DFT results

Within r²SCAN, monoclinic Ho3Co2Zn4 in C2/m, no. 12 is found to have a largest sphere-integrated spin magnetic moment (4f moments omitted) of 1.50 μ_B.